Calculated properties

## Al$_{4}$AsInP$_{4}$ in I$\bar{4}$, no. 82
rSCAN results
hole mass (harmonic mean over directions): 0.319 m_e